Simulation summary

According to r2SCAN+rVV10, CsMoCl3 (P-6m2) has a total magnetization per formula unit of 0.00 μ_B.
At the DFT-r2SCAN level, Co3RhO8 (R-3m) (remark: doubtful; another spin order may be lower) shows a magnetic moment of 0.74 μB/formula unit.